DFT results

DFT-PBEsol run on Ti₆Al₂C (Fm3̄m) finished: volume of the conventional unit cell (Z = 4) = 544.0 Å³